DFT results

formula; space group; functional; result
orthorhombic intermetallic BaSrSn; Pnma; r2SCAN meta-GGA; "Ba 5p orbital occupancy per atom 6.0; Ba 5p-band center vs. VBM (occupied states) -14.01 eV; Sn 5s orbital occupancy per atom 1.7; Sn 5s-band center vs. VBM (occupied states) -6.46 eV; Sn 5p orbital occupancy per atom 4.4; Sn 5p-band center vs. VBM (occupied states) -1.07 eV"
orthorhombic dysprosium cobalt germanide (DyCoGe); Pnma; r2SCAN meta-GGA; "Dy 5d orbital occupancy per atom 2.3; mean energy of the filled dysprosium 5d states measured from the Fermi level -2.47 eV; Co 3d orbital occupancy per atom 7.8; mean energy of the filled cobalt 3d states measured from the Fermi level -1.96 eV; Ge 4s orbital occupancy per atom 1.3; mean energy of the filled germanium 4s states measured from the Fermi level -9.04 eV"
hexagonal intermetallic Ti5NbGa3; P63/mcm; r2SCAN meta-GGA; "Ti 3d orbital occupancy per atom 2.9; mean energy of the filled titanium 3d states measured from the Fermi level -1.38 eV; Nb 4d orbital occupancy per atom 4.3; mean energy of the filled niobium 4d states measured from the Fermi level -1.84 eV; Ga 4s orbital occupancy per atom 1.2; mean energy of the filled gallium 4s states measured from the Fermi level -6.85 eV"
tetragonal titanium vanadium carbide (Ti3VC4); I4/mmm; r2SCAN meta-GGA; "Ti 3d orbital occupancy per atom 2.7; V 3d orbital occupancy per atom 3.7; mean energy of the filled vanadium 3d states measured from the Fermi level -3.47 eV; C 2p orbital occupancy per atom 3.3; mean energy of the filled carbon 2p states measured from the Fermi level -3.64 eV"
orthorhombic intermetallic Mg2CuAu5; Pbam; r2SCAN meta-GGA; "Cu 3d orbital occupancy per atom 9.8; mean energy of the filled copper 3d states measured from the Fermi level -2.64 eV; Au 5d orbital occupancy per atom 9.8; mean energy of the filled gold 5d states measured from the Fermi level -4.94 eV"
monoclinic intermetallic La3Ga2; C2/c; r2SCAN meta-GGA; "Ga 4p orbital occupancy per atom 2.1; mean energy of the filled gallium 4p states measured from the Fermi level -1.44 eV"
γ-P3N5; Imm2; r2SCAN meta-GGA; "P 3p orbital occupancy per atom 1.4; P 3p-band center vs. VBM (occupied states) -7.22 eV; N 2p orbital occupancy per atom 4.1; N 2p-band center vs. VBM (occupied states) -4.38 eV"
monoclinic thallium uranium chloride (TlUCl5); C2/c; r2SCAN+U; "Tl 6s orbital occupancy per atom 2.0; Tl 6s-band center vs. VBM (occupied states) -3.39 eV; Tl 6p orbital occupancy per atom 0.6; U 6d orbital occupancy per atom 2.1; U 5f orbital occupancy per atom 2.8; U 5f-band center vs. VBM (occupied states) -0.66 eV"
Y2Rh3Sn5; Cmc21; r2SCAN meta-GGA; "Y 4d orbital occupancy per atom 2.1; mean energy of the filled yttrium 4d states measured from the Fermi level -2.46 eV; Rh 4d orbital occupancy per atom 8.5; mean energy of the filled rhodium 4d states measured from the Fermi level -2.47 eV; Sn 5s orbital occupancy per atom 1.3; mean energy of the filled tin 5s states measured from the Fermi level -7.70 eV"
YRh5Sb2; Immm; r2SCAN meta-GGA; "Sb 5p orbital occupancy per atom 3.2; mean energy of the filled antimony 5p states measured from the Fermi level -4.49 eV"
LaAu3Ga7; R-3c; r2SCAN meta-GGA; "La 5d orbital occupancy per atom 2.3; mean energy of the filled lanthanum 5d states measured from the Fermi level -2.80 eV; La 4f orbital occupancy per atom 0.2; mean energy of the filled lanthanum 4f states measured from the Fermi level -2.04 eV; Au 5d orbital occupancy per atom 9.4; mean energy of the filled gold 5d states measured from the Fermi level -5.58 eV"
NaGa2PaCl8; P2/m; r2SCAN+rVV10; "Cl 3p orbital occupancy per atom 5.3; Cl 3p-band center vs. VBM (occupied states) -3.18 eV"
tetragonal intermetallic Ba2Ag4Zn3Al; P-4m2; r2SCAN meta-GGA; "Al 3p orbital occupancy per atom 2.9; mean energy of the filled aluminum 3p states measured from the Fermi level -2.16 eV"
BiScTeO6; P-31c; r2SCAN meta-GGA; "Bi 6s orbital occupancy per atom 1.9; Bi 6s-band center vs. VBM (occupied states) -8.37 eV; Bi 6p orbital occupancy per atom 1.2; Bi 6p-band center vs. VBM (occupied states) -4.33 eV; Sc 3d orbital occupancy per atom 1.1; Sc 3d-band center vs. VBM (occupied states) -3.26 eV"
cubic barium silver phosphide (BaAgP); P213; r2SCAN+rVV10; "Ba 5p orbital occupancy per atom 6.0; Ba 5p-band center vs. VBM (occupied states) -13.40 eV; Ag 4d orbital occupancy per atom 9.8; Ag 4d-band center vs. VBM (occupied states) -4.63 eV; P 3p orbital occupancy per atom 4.6; P 3p-band center vs. VBM (occupied states) -2.10 eV"
monoclinic europium actinium aluminum oxide (EuAcAl3O7); P21; r2SCAN meta-GGA; "Ac 6d orbital occupancy per atom 1.0; Ac 6d-band center vs. VBM (occupied states) -6.78 eV; Ac 5f orbital occupancy per atom 0.4; Ac 5f-band center vs. VBM (occupied states) -6.36 eV; O 2p orbital occupancy per atom 5.0; O 2p-band center vs. VBM (occupied states) -6.48 eV"